Computed values

Compound & Symmetry & Method & Calculated band gap [eV] \\
\hline
Hg$_{2}$SiS$_{4}$ & I$\bar{4}$2m & hybrid DFT (HSE06) & 2.22 \\
Ba$_{3}$Br$_{2}$F$_{4}$ & I4/mmm & hybrid DFT (HSE06) & 6.24 \\
Sr$_{2}$Sn$_{3}$O$_{8}$ & C2/m & hybrid DFT (HSE06) & 4.10 \\
Li$_{4}$GdUO$_{6}$ & C2 & r2SCAN+U & 2.77 \\